Bi₂SSe₂ (#160) by HSE06 + spin-orbit coupling → undoped a-axis Seebeck coefficient at 300 K -323 μV K⁻¹, undoped a-axis Seebeck coefficient at 600 K -202 μV K⁻¹, undoped a-axis Seebeck coefficient at 900 K -149 μV K⁻¹, thermopower S (undoped, c direction, 600 K) 110 μV K⁻¹, thermopower S (undoped, c direction, 900 K) 234 μV K⁻¹
CuF3 (P6322) by r2SCAN meta-GGA → hydrostatic pressure coefficient of the energy gap 11.6 meV/GPa, calculated band-gap deformation potential dE_g/d ln V -1.09 eV, calculated dE_g^dir/d ln V -0.94 eV, d ln μ/d ln V of the magnetic moment μ -0.19, bulk modulus 94.0 GPa
Ca₃GaZn₂ (#123) by r2SCAN meta-GGA → unscreened Drude plasma energy 5.67 eV, unscreened plasma energy (minimum over polarisation directions) 5.00 eV, lowest plasmon energy 11.38 eV, Q_LSP (−ε′/ε″) at 633 nm 0.54, solar absorptivity of the opaque material 30 %, visible light transmittance of a 10 nm film 38 %
ordered Ba₀.₂Sr₀.₄Ca₀.₄ (#127) by r2SCAN meta-GGA → E_f 0.05 eV per atom
Ag₂CuPS₄ (#82), (100) slab, 13.8 Å film by HSE03 → calculated lowest direct bandgap 2.601 eV
AlS₅ScSr₂ (#36) by r2SCAN meta-GGA → DOS effective mass m_d* of the conduction band 0.83 m₀, effective density of states in the conduction band at 300 K 1.9e+19 per cm³, gap to the next-higher conduction band 0.35 eV, hole mass 1.6 m₀, hole density-of-states effective mass 1.9 m₀, valence band effective density of states N_v at 300 K 6.7e+19 per cm³
Nb₂Ru₃Y (#123) by MS1 (remark: doubtful: it includes the strain energy of another functional's geometry) → E_f -0.34 eV per atom
S₂Sc₂Se (#70) by r2SCAN+rVV10 → E_f -2.13 eV per atom
Rb₂Se₄Zn₃ (#72) by r2SCAN + spin-orbit coupling → VB split-off energy 0.36 eV, valence-band spin splitting 0.00 meV, linear spin-splitting coefficient for holes 0.00 eV Å, magnitude of the conduction-band spin splitting 0.00 meV, conduction band spin splitting parameter α_c 0.00 eV Å
NbNi₂TiZn₂ (#164) by v2-sregTM → DOS near E_F (about ±0.2 eV) 0.475 states/eV per atom
Al₃Ba₂FO₆ (#2) by r2SCAN meta-GGA → DOS effective mass m_d* of the conduction band 0.46 m₀, effective density of states in the conduction band at 300 K 7.9e+18 per cm³, gap to the next-higher conduction band 0.62 eV, hole mass 8.2 m₀, hole density-of-states effective mass 7.1 m₀, valence band effective density of states N_v at 300 K 4.7e+20 per cm³
In₄RhY₅ (#123) by r2SCAN meta-GGA → principal EFG component V_zz at the Rh site 1.90 ×10²¹ V/m², (V_xx − V_yy)/V_zz at the Rh site 0.00
F₂HgInTl (#11) by r2SCAN+rVV10 → E_hull 91 meV atom⁻¹, E_coh 2.97 eV per atom, mass per unit volume 8.35 g/cm3, formation energy with SOC -1.431 eV per atom
AlFe₆Ge (#187), spins ferromagnetic by optPBE-vdW → magnetic moment per atom 1.59 μ_B/atom
CoTcO5 (C2/c) by r2SCAN+U → E_hull 92 meV atom⁻¹, mass per unit volume 3.76 g/cm3
GeS(001) (Pnma) covered by TaRuSb(110) (F4̄3m), coincidence cell 2 by r2SCAN+rVV10 with HSE06 band edges → E_v(film) - E_v(substrate) -0.0180 eV, E_c(film) - E_c(substrate) -0.460 eV
NiSb₆Ti₆ (#189) by r2SCAN meta-GGA → atomic volume 20.7 A^3/atom
CrRu₅Si₄ (#123) by r2SCAN+rVV10 (remark: not the ground state) → atomic volume 12.5 A^3/atom
Cl₄FFr (#12) by r2SCAN+rVV10 shifted to the HSE06 gap → long-wavelength limit of the optical refractive index n_∞ 1.74, ε_∞ 3.04, optical constant n at 589 nm 1.80, optical birefringence (λ → ∞) 0.695, refractive-index anisotropy at 589 nm 0.810, lowest photon energy with direct absorption coefficient α_dir ≥ 1 μm⁻¹ 3.87 eV
FeTiV₂ (#71) by r2SCAN+rVV10 → atomic volume 12.9 A^3/atom
TiW₄ (#87) by DFT-LDA → calculated energy band gap 0.00 eV
CdO (cadmium(II) oxide) (#186) by r2SCAN meta-GGA → E_f -1.17 eV per atom [observed: CdO (fcc, Fm-3m): formation enthalpy = -258.2 kJ/mol (298 K)]
NbSe (niobium monoselenide) (#187) by SOGGA → atomic volume 17.1 A^3/atom
CuZn(110) on Y2SiO5(−111) (X2 oxyorthosilicate structure) by r2SCAN+rVV10 with HSE06 band edges → n-type barrier height 2.84 eV